Computed values

Calculations on VI$_3$ (P6$_3$/mcm) with r2SCAN+U+rVV10 yield a unit cell volume (8 atoms) of 286.9 Å³.

With r2SCAN+rVV10, we obtain for CePd2Ga3 (P6/mmm) a unit cell volume (Z = 1) of 106.1 Å³.

With r2SCAN, we obtain for K2SnBrI3 (I4mm) a unit cell volume (Z = 2) of 667.3 Å³.

With PET-MAD-S 1.6 (machine-learned potential), we obtain for Li3Sb (Fm-3m) a unit cell volume (16 atoms) of 279.2 Å³ and a volume per atom of 17.45 Å³.

Calculations on NiS (P4/nmm) with LDA yield a unit cell volume (4 atoms) of 60.00 Å³.

Calculations on ScPdGa5 (P4/mmm) with r2SCAN yield a unit cell volume of 120.1 Å³ and a number of formula units Z of 1.

With PET-MAD-S 1.6 (machine-learned potential), we obtain for W2MoSi6 (C2/m) a unit cell volume (Z = 2) of 239.5 Å³.

With r2SCAN, we obtain for Sr$_3$BO$_5$ (I4/mcm) a unit cell volume of 473.4 Å³, a number of formula units Z of 4 and a volume per atom of 13.15 Å³.

Calculations on La$_5$Sn$_2$Ge (Pbam) with r2SCAN yield a unit cell volume of 536.6 Å³, a number of formula units Z of 2 and a volume per atom of 33.54 Å³.

With CHGNet 0.3.0 (machine-learned potential), we obtain for Zr$_3$TiO$_8$ (I-42m) a unit cell volume (24 atoms) of 275.1 Å³.

Calculations on LiCo2Se2 (Cmcm) with r2SCAN yield a unit cell volume (20 atoms) of 358.6 Å³.

Calculations on InGeTe$_3$ (P-31m) with r2SCAN+D3(BJ)-ATM yield a unit cell volume (Z = 2) of 322.2 Å³.

With r2SCAN, we obtain for Nb$_5$O$_6$ (P4/mmm) a unit cell volume (11 atoms) of 144.5 Å³ and a volume per atom of 13.14 Å³.

With PET-OMAD-S+D3(BJ) (machine-learned potential), we obtain for MgC$_2$ (C2/c) a unit cell volume (Z = 4) of 139.0 Å³.

With EAM (force field), we obtain for WAu2 (Cmcm) a unit cell volume of 211.8 Å³, a number of atoms in the cell of 12 and a volume per atom of 17.65 Å³.

With SevenNet-0 (machine-learned potential), we obtain for GdGaO3 (C2/m) a unit cell volume of 260.5 Å³ and a number of formula units Z of 4.

With LDA, we obtain for ScZnAlO$_4$ (R3m) a unit cell volume (hexagonal axes, Z = 3) of 219.0 Å³.

Calculations on Rb2TlSbI6 (R3) with r2SCAN yield a unit cell volume (hexagonal axes, 30 atoms) of 1457 Å³ and a volume per atom of 48.58 Å³.

With r2SCAN, we obtain for Zr$_3$V$_2$N$_5$ (Immm) a unit cell volume of 223.7 Å³, a number of formula units Z of 2 and a volume per atom of 11.19 Å³.

Calculations on Zn$_2$Al (P6$_3$/mmc) with r2SCAN yield a unit cell volume (12 atoms) of 180.8 Å³.

With r2SCAN, we obtain for CrRu4Ga2Al (P4/mmm) a unit cell volume (8 atoms) of 106.5 Å³.

Calculations on B2 TiCo (Pm-3m) with PBE yield a unit cell volume (2 atoms) of 26.49 Å³ and a volume per atom of 13.24 Å³.

With r2SCAN, we obtain for LiBe$_2$BO$_4$ (Pmn2$_1$) a unit cell volume (16 atoms) of 111.8 Å³.

With r2SCAN, we obtain for LiHf2N2Cl2 (R-3m) a unit cell volume (hexagonal axes, Z = 3) of 332.6 Å³ and a volume per atom of 15.84 Å³.

With PBEsol, we obtain for RbMgH$_3$ (R-3m) a unit cell volume (hexagonal axes) of 665.1 Å³ and a number of atoms in the cell of 45.

Calculations on NbW$_6$Al (R-3m) with HSE06 yield a unit cell volume (hexagonal axes, 24 atoms) of 381.2 Å³ and a volume per atom of 15.88 Å³.

Calculations on FeNi$_5$Ge$_3$ (Pnma) with r2SCAN yield a unit cell volume (Z = 4) of 421.6 Å³.

Calculations on Zr$_6$RuO (P-1) with r2SCAN yield a unit cell volume of 153.3 Å³ and a number of atoms in the cell of 8.

Calculations on Cu$_2$SiS$_2$Te (Imm2) with HSE06 yield a unit cell volume (Z = 2) of 246.7 Å³.

Calculations on InVCl$_3$ (P6$_3$/mmc) with r2SCAN+U+rVV10 yield a unit cell volume (Z = 2) of 243.8 Å³.

Calculations on Bi2GeS5 (P21/c) with r2SCAN+rVV10 yield a unit cell volume of 1695 Å³ and a number of atoms in the cell of 64.

With rev-vdW-DF2, we obtain for SbOCl3 (C2/m) a unit cell volume (Z = 4) of 459.8 Å³ and a volume per atom of 22.99 Å³.